- FeMoSi2 (P21), (001) surface, 14.0 Å film: DFT-PBEsol average DOS within approximately ±0.2 eV of the Fermi level 0.871 states/eV per atom, degree of spin polarisation around EF -8.36 %, highest spin moment of any atom 1.369 Bohr magnetons